DFT results

Compound & Symmetry & Case & lab value & Method & Remark & Heat of formation [eV/atom] \\
\hline
KPO$_{3}$ & Pnma & - & KPO3 (monoclinic, P21/c): formation enthalpy = -1246 kJ/mol & GGA-PBE & - & -2.25 \\
LaRuGa & P4/nmm & - & - & GGA-PBEsol & - & -0.51 \\
stannite Cu$_{2}$MnSnS$_{4}$ & - & - & - & GGA-PBE & - & -0.41 \\
D022 NbAl$_{3}$ & I4/mmm & - & - & TPSS & doubtful: it includes the strain energy of another functional's geometry & -0.44 \\
NaCuSe & P4/nmm & - & - & GGA-PBE & - & -0.59 \\
BaSe3 & P-421m & - & - & r2SCAN+rVV10 & - & -1.27 \\
Fe$_{3}$O$_{4}$ & Cmmm & - & Fe3O4 (Fd-3m): formation enthalpy = -1.648 eV/atom & r²SCAN & - & -1.59 \\
ScMo$_{3}$C$_{3}$ & Pm$\bar{3}$m & - & - & r²SCAN & - & -0.21 \\
RbAuPo & P63/mmc & - & - & DFT-LDA & - & -0.51 \\
Li2CGe & P63/mmc & - & - & MACE-MPA-0 (machine-learned potential) & - & 0.74 \\
LiCa2AsO & Ima2 & - & - & r²SCAN & - & -1.89 \\
RbPtH & Cmcm & - & - & r²SCAN & - & -0.31 \\
orthorhombic ReTa₅Se₃ & Pmmn & - & - & r2SCAN+rVV10 & - & -0.52 \\
SbNF8 & P1 & - & - & r2SCAN+D4 & - & -1.66 \\
Li$_{2}$HfO$_{3}$ & Immm & - & Li2HfO3 (monoclinic, C2/c): formation enthalpy = -1774 kJ/mol (298 K) & r²SCAN & - & -3.00 \\
LiAuTe & Cmcm & - & - & HSE & - & -0.59 \\
Li2TiS3 & C2/c & - & - & r²SCAN & - & -1.52 \\
TiMoSn & Cmcm & - & - & r²SCAN & - & -0.05 \\
Zn2SSe & P3m1 & P3m1 order with 25% unlike pairs & - & GGA-PBE & doubtful: it includes the strain energy of another functional's geometry & -0.74 \\
Th2SnO2 & I4/mmm & - & - & GGA-PBEsol & - & -2.59 \\
CsCl-type RuSi & Pm$\bar{3}$m & - & RuSi (phase not stated): formation enthalpy = -84.5 kJ/mol (298 K) & optB88-vdW & - & -0.41 \\
ThCuSn & I4$_{1}$md & - & - & GGA-PBE & - & -0.44 \\
SrCaFe$_{2}$O$_{6}$ & Pmn2$_{1}$ & - & - & r²SCAN & - & -2.26 \\
BaHgO$_{2}$ & P$\bar{6}$m2 & - & - & r²SCAN & - & -1.75 \\